Simulation summary

## Ag3Sn (P-6m2)
DFT (PBE) results
unit-cell volume (Z = 1): 80.18 Å³

## ScInGaN3 (P3m1)
DFT (LDA) results
unit-cell volume: 64.44 Å³
number of formula units Z: 1
volume per atom: 10.74 Å³

## ordered Cd0.25Zn0.75O (R-3m)
DFT (r2SCAN) results
unit-cell volume (hexagonal axes, 24 atoms): 254.1 Å³
volume per atom: 10.59 Å³

## HfNb2C3 (P63/mmc)
DFT (r2SCAN) results
unit-cell volume: 139.3 Å³
number of formula units Z: 2

## TaNb2C3 (Amm2)
SevenNet-l3i5 (machine-learned potential) results
unit-cell volume (Z = 2): 140.7 Å³
volume per atom: 11.73 Å³

## GdBi23Cu8O48 (C2)
r²SCAN+U results
unit-cell volume (Z = 2): 2392 Å³
volume per atom: 14.95 Å³

## Zr5Cu4Zn (P4/mmm)
DFT (r2SCAN) results
unit-cell volume (10 atoms): 175.4 Å³

## AgNiPd3Sn (R3m)
GAM results
unit-cell volume (hexagonal axes, Z = 3): 307.8 Å³

## VNbN (P3m1)
PET-OMat-S (machine-learned potential) results
unit-cell volume (3 atoms): 37.00 Å³

## Sr3Sc2O5S (P4/mmm)
DFT (r2SCAN) results
unit-cell volume: 178.7 Å³
number of atoms in the cell: 11
volume per atom: 16.25 Å³

## LiTiIrSn (F-43m)
DFT (r2SCAN) results
unit-cell volume (16 atoms): 247.1 Å³

## diniobium pentoxide (C2/m)
r²SCAN+SOC results
unit-cell volume (14 atoms): 243.2 Å³
volume per atom: 17.37 Å³

## ScZn2Te3F (P-6m2)
optB88-vdW results
unit-cell volume (7 atoms): 154.9 Å³

## W2TcIr (Pmm2)
DFT (r2SCAN) results
unit-cell volume (Z = 1): 60.08 Å³

## nickel (Fm-3m)
CHGNet 0.3.0 (machine-learned potential) results
unit-cell volume (4 atoms): 43.00 Å³
volume per atom: 10.75 Å³

## Li3AgCl4 (R3m)
hybrid DFT (HSE06) results
unit-cell volume (hexagonal axes, Z = 3): 534.4 Å³

## rhombohedral BiAlO3 (R3c)
DFT (r2SCAN) results
unit-cell volume (hexagonal axes): 332.7 Å³
number of atoms in the cell: 30
volume per atom: 11.09 Å³

## Ca2MgO3 (P-3m1)
r²SCAN+D4 results
unit-cell volume (Z = 1): 72.99 Å³

## hcp yttrium
DFT (PBEsol) results
unit-cell volume: 62.53 Å³
number of atoms in the cell: 2

## Sr4Cd2BiSb3 (Cm)
DFT (r2SCAN) results
unit-cell volume (20 atoms): 689.5 Å³

## Sc4Ge3 (I-43d)
DFT (r2SCAN) results
unit-cell volume: 562.8 Å³
number of formula units Z: 4

## Li4Si3(BF4)4F12 (I-43m)
DFT (r2SCAN) results
unit-cell volume: 1073 Å³
number of formula units Z: 2

## Y3Ge2F (P-4m2)
DFT (PBEsol) results
unit-cell volume: 138.3 Å³
number of formula units Z: 1

## Rb2CaHfTe4 (P2/m)
r²SCAN+rVV10 results
unit-cell volume (Z = 1): 283.7 Å³

## Al5PBi2Sb2 (R3m)
DFT (LDA) results
unit-cell volume (hexagonal axes): 824.6 Å³
number of formula units Z: 3
volume per atom: 27.49 Å³

## Zr3Ti3GaBi2 (P-62m)
DFT (r2SCAN) results
unit-cell volume: 186.7 Å³
number of formula units Z: 1
volume per atom: 20.75 Å³

## InGa5NP4As (R3)
DFT (PBEsol) results
unit-cell volume (hexagonal axes): 703.7 Å³
number of atoms in the cell: 36

## magnesium metastannate (R32)
MACE-MPA-0 (machine-learned potential) results
unit-cell volume (hexagonal axes, Z = 6): 349.0 Å³

## Ni3PtAs8 (R-3)
DFT (r2SCAN) results
unit-cell volume (hexagonal axes, 36 atoms): 591.8 Å³

## ErPt2Si2 (I4/mmm)
DFT (r2SCAN) results
unit-cell volume (Z = 2): 173.9 Å³

## Sc2W2AlC2N (P63/mmc)
DFT (r2SCAN) results
unit-cell volume: 210.6 Å³
number of atoms in the cell: 16

## ScIn2GaO6 (R3)
vdW-DF results
unit-cell volume (hexagonal axes): 380.1 Å³
number of formula units Z: 3